Simulation summary

F on O's site next to Si on Hf's site in HfO2 in Pca21 was studied in PBE0 (remark: some electrons of F_O–Si_Hf(-3) may be the host's own), where its association energy for (F_O–Si_Hf)[−3] from F_O[−1] + Si_Hf[−2] (energy cost of separating the pair) equals 0.90 eV.